Calculated properties

AsS (Pbcn), As vacancy, site 8d at 0.12 0.14 0.2, in the growth that favours it most; r²SCAN+rVV10 with HSE06 band edges; formation energy with Fermi level at valence band top (charge +1): 0.48 eV; formation energy with Fermi level at valence band top (charge -2): 3.40 eV; formation energy with Fermi level at valence band top (charge -3): 4.91 eV
ScGeSbO6 (P42nm), F atom occupying an O lattice site (F(O)), 4c site at fractional coordinates (0.21, 0.21, 0.83), growth optimized for forming this defect; r²SCAN with HSE06 band edges; formation energy with Fermi level at valence band top (charge +1): -1.82 eV; formation energy with Fermi level at valence band top (charge -1): 4.93 eV
LaZn3As3 (Pnma), Zn on the La site (Zn(La)), at the allowed chemical potentials that minimize its formation energy; r²SCAN with HSE06 band edges; formation energy with Fermi level at valence band top (charge 0): 0.87 eV; formation energy with Fermi level at valence band top (charge -1): 0.88 eV
Bi2Se2S (Pnma), Ni atom occupying a Bi lattice site (Ni(Bi)), 4c site at fractional coordinates (0.01, 0.25, 0.17), growth optimized for forming this defect; r²SCAN+rVV10 with HSE06 band edges (remark: further charges may be stable); formation energy with Fermi level at valence band top (charge +3): -0.24 eV; formation energy with Fermi level at valence band top (charge +2): 0.71 eV; formation energy with Fermi level at valence band top (charge +1): 1.13 eV; formation energy with Fermi level at valence band top (charge 0): 1.65 eV; formation energy with Fermi level at valence band top (charge -1): 2.03 eV; formation energy with Fermi level at valence band top (charge -2): 3.11 eV
Cd2ZnO3 (Imm2), Zn on the Cd site (Zn(Cd)), at the allowed chemical potentials that minimize its formation energy; r²SCAN with HSE06 band edges; formation energy with Fermi level at valence band top (charge +2): 0.88 eV
Sr2ZnPdO5 (Cmc21), Co atom occupying a Zn lattice site (Co(Zn)), atomic chemical potentials pinned by the products of host decomposition; r²SCAN with HSE06 band edges (remark: further charges may be stable); formation energy with Fermi level at valence band top (charge +1): -0.80 eV
HgGa4As4Se (R3m), Se vacancy, in the growth that favours it most; r²SCAN+rVV10 with HSE06 band edges; formation energy with Fermi level at valence band top (charge +2): 0.92 eV; formation energy with Fermi level at valence band top (charge +1): 1.43 eV; formation energy with Fermi level at valence band top (charge 0): 0.81 eV; formation energy with Fermi level at valence band top (charge -1): 1.55 eV; formation energy with Fermi level at valence band top (charge -2): 2.42 eV
M'-YTaO4 (P2/c), N on O's site, site 4g at 0.27 0.44 0.99, in the growth that favours it most; r²SCAN with HSE06 band edges (remark: further charges may be stable); formation energy with Fermi level at valence band top (charge +3): -2.77 eV; formation energy with Fermi level at valence band top (charge +2): -1.14 eV; formation energy with Fermi level at valence band top (charge +1): 0.56 eV; formation energy with Fermi level at valence band top (charge 0): 2.30 eV; formation energy with Fermi level at valence band top (charge -1): 4.23 eV
Ga4TiO8 (C2/m), N atom occupying an O lattice site (N(O)), 4i site at (0.35, 0, 0.54), under the growth conditions most favorable for the defect; r²SCAN with HSE06 band edges; formation energy with Fermi level at valence band top (charge +1): 1.56 eV; formation energy with Fermi level at valence band top (charge 0): 2.77 eV; formation energy with Fermi level at valence band top (charge -1): 4.37 eV
K4BeP2 (R-3m), K self-interstitial (K(i)), at the allowed chemical potentials that minimize its formation energy; r²SCAN+rVV10 with HSE06 band edges; formation energy with Fermi level at valence band top (charge +1): -1.25 eV; formation energy with Fermi level at valence band top (charge 0): 0.55 eV
CdBe2Se3 (Fdd2), Be vacancy (V(Be)), 8a site (0, 0, 0.5), most favorable growth conditions for the defect; r²SCAN with HSE06 band edges (remark: further charges may be stable); formation energy with Fermi level at valence band top (charge -1): 2.16 eV; formation energy with Fermi level at valence band top (charge -2): 3.31 eV
UO3 (Pm-3m), U vacancy, in equilibrium with the phases into which the crystal would decompose; r²SCAN with HSE06 band edges (remark: The perfect crystal gains by a distortion that a defect or a carrier set off in another calculation, so it is probably unstable at 0 K, and these numbers are for the undistorted form); formation energy with Fermi level at valence band top (charge +1): 5.34 eV; formation energy with Fermi level at valence band top (charge -1): 8.65 eV; formation energy with Fermi level at valence band top (charge -2): 9.57 eV; formation energy with Fermi level at valence band top (charge -3): 11.56 eV; formation energy with Fermi level at valence band top (charge -4): 13.65 eV; formation energy with Fermi level at valence band top (charge -6): 17.23 eV
CaB4S7 (Pmn21), Er atom occupying a Ca lattice site (Er(Ca)), at the allowed chemical potentials that minimize its formation energy; r²SCAN with HSE06 band edges; formation energy with Fermi level at valence band top (charge +1): -0.56 eV; formation energy with Fermi level at valence band top (charge -1): 4.77 eV; formation energy with Fermi level at valence band top (charge -2): 8.39 eV
Zr2Pt2GaSb (I-42d), O on Sb's site, in the growth that favours it most; r²SCAN with HSE06 band edges (remark: further charges may be stable); formation energy with Fermi level at valence band top (charge 0): 5.27 eV; formation energy with Fermi level at valence band top (charge -1): 5.68 eV; formation energy with Fermi level at valence band top (charge -2): 6.67 eV; formation energy with Fermi level at valence band top (charge -3): 7.80 eV
ZrO2 (Pca21), C atom occupying an O lattice site (C(O)), 4a site (0.13, 0.43, 0.36), most favorable growth conditions for the defect; r²SCAN with HSE06 band edges (remark: further charges may be stable); formation energy with Fermi level at valence band top (charge +4): -6.62 eV; formation energy with Fermi level at valence band top (charge +3): -4.20 eV; formation energy with Fermi level at valence band top (charge +2): -1.55 eV; formation energy with Fermi level at valence band top (charge +1): 1.40 eV; formation energy with Fermi level at valence band top (charge 0): 4.38 eV; formation energy with Fermi level at valence band top (charge -1): 7.33 eV
C6H5Cu2N5 (P21/c), Cu vacancy (V(Cu)), 4e (0.02, 0.07, 0.09), μi from equilibrium with the host's decomposition phases; r²SCAN+rVV10 with HSE06 band edges; formation energy with Fermi level at valence band top (charge -1): 2.71 eV
Ba2CaAl2As4 (C2/m), Ba on Ca's site, in the growth that favours it most; r²SCAN+rVV10 with HSE06 band edges; formation energy with Fermi level at valence band top (charge 0): 0.96 eV
BaHfN2 (P4/nmm), C atom occupying a N lattice site (C(N)), 2a site (0.75, 0.25, 0), most favorable growth conditions for the defect; r²SCAN with HSE06 band edges (remark: further charges may be stable); formation energy with Fermi level at valence band top (charge +1): 2.67 eV; formation energy with Fermi level at valence band top (charge -1): 2.68 eV
ordered Mg0.75Hg0.25Te (P-43m), Ni atom occupying a Mg lattice site (Ni(Mg)), at the allowed chemical potentials that minimize its formation energy; r²SCAN+rVV10 with HSE06 band edges; formation energy with Fermi level at valence band top (charge +3): 1.13 eV; formation energy with Fermi level at valence band top (charge +2): 0.97 eV; formation energy with Fermi level at valence band top (charge +1): 0.63 eV; formation energy with Fermi level at valence band top (charge 0): 0.91 eV; formation energy with Fermi level at valence band top (charge -1): 2.46 eV; formation energy with Fermi level at valence band top (charge -2): 4.95 eV
Al2Si2O7 (C2/c), O vacancy (V(O)), Wyckoff position 8f (0.21, 0.42, 0.11), at the chemical potential limit most favorable to the defect; r²SCAN with HSE06 band edges (remark: further charges may be stable); formation energy with Fermi level at valence band top (charge +2): -5.40 eV; formation energy with Fermi level at valence band top (charge +1): -1.17 eV; formation energy with Fermi level at valence band top (charge 0): 1.57 eV
Bi3InSn2Se8 (C2/m), Se vacancy, site 4i at 0.12 0 0.46, in the growth that favours it most; r²SCAN+rVV10 with HSE06 band edges (remark: further charges may be stable); formation energy with Fermi level at valence band top (charge +2): 0.06 eV; formation energy with Fermi level at valence band top (charge +1): 0.70 eV; formation energy with Fermi level at valence band top (charge 0): 1.35 eV
Cd3O2S (Cc), S vacancy (V(S)), at the allowed chemical potentials that minimize its formation energy; r²SCAN with HSE06 band edges (remark: further charges may be stable); formation energy with Fermi level at valence band top (charge +2): -1.88 eV; formation energy with Fermi level at valence band top (charge +1): -0.79 eV; formation energy with Fermi level at valence band top (charge 0): 0.34 eV
chalcopyrite Ga0.5Al0.5As, Ga vacancy (V(Ga)), at the allowed chemical potentials that minimize its formation energy; r²SCAN with HSE06 band edges; formation energy with Fermi level at valence band top (charge -1): 3.71 eV; formation energy with Fermi level at valence band top (charge -2): 4.49 eV; formation energy with Fermi level at valence band top (charge -3): 5.71 eV
CsTmS2 (R-3m), S self-interstitial (S(i)), at the allowed chemical potentials that minimize its formation energy; r²SCAN+rVV10 with HSE06 band edges (remark: further charges may be stable); formation energy with Fermi level at valence band top (charge +2): 0.67 eV; formation energy with Fermi level at valence band top (charge +1): 1.11 eV; formation energy with Fermi level at valence band top (charge 0): 1.54 eV; formation energy with Fermi level at valence band top (charge -2): 7.35 eV
wurtzstannite Cu2HgGeS4, Mg atom occupying a Cu lattice site (Mg(Cu)), at the allowed chemical potentials that minimize its formation energy; r²SCAN with HSE06 band edges (remark: further charges may be stable); formation energy with Fermi level at valence band top (charge +1): -0.10 eV; formation energy with Fermi level at valence band top (charge 0): 1.07 eV
V2WO8 (Cm), W on V's site, site 2a at 0.38 0 0.21, in the growth that favours it most; r²SCAN with HSE06 band edges (remark: further charges may be stable); formation energy with Fermi level at valence band top (charge +1): -2.33 eV
La2NBr2F (Ibam), Mg atom occupying a La lattice site (Mg(La)), at the allowed chemical potentials that minimize its formation energy; r²SCAN with HSE06 band edges; formation energy with Fermi level at valence band top (charge +1): 1.63 eV; formation energy with Fermi level at valence band top (charge 0): 2.56 eV; formation energy with Fermi level at valence band top (charge -1): 3.54 eV
CaBiO(CO3)F (Pcca), O vacancy (V(O)), Wyckoff position 4d (0.25, 0, 0.0), growth conditions most favorable for the defect; r²SCAN with HSE06 band edges (remark: further charges may be stable; The perfect crystal gains by a distortion that a defect or a carrier set off in another calculation, so it is probably unstable at 0 K, and these numbers are for the undistorted form); formation energy with Fermi level at valence band top (charge +2): -4.18 eV; formation energy with Fermi level at valence band top (charge +1): -0.87 eV; formation energy with Fermi level at valence band top (charge 0): 1.69 eV
SrCa2O3 (P-3m1), Sr vacancy (V(Sr)), at the allowed chemical potentials that minimize its formation energy; r²SCAN with HSE06 band edges; formation energy with Fermi level at valence band top (charge +2): 3.26 eV; formation energy with Fermi level at valence band top (charge -1): 3.78 eV; formation energy with Fermi level at valence band top (charge -2): 5.03 eV
AgInGeTe4 (I-4), Sr atom occupying an Ag lattice site (Sr(Ag)), at the allowed chemical potentials that minimize its formation energy; r²SCAN+rVV10 with HSE06 band edges (remark: further charges may be stable); formation energy with Fermi level at valence band top (charge +1): 1.07 eV; formation energy with Fermi level at valence band top (charge 0): 2.38 eV
chalcopyrite ZnGeAs2 (I-42d), O on As's site, in the growth that favours it most; r²SCAN with HSE06 band edges; formation energy with Fermi level at valence band top (charge 0): 1.89 eV; formation energy with Fermi level at valence band top (charge -1): 2.34 eV
Ca5Al2P6 (Pbam), S on P's site, site 4h at 0.16 0.1 0.5, in the growth that favours it most; r²SCAN with HSE06 band edges; formation energy with Fermi level at valence band top (charge +1): 0.44 eV; formation energy with Fermi level at valence band top (charge -1): 2.18 eV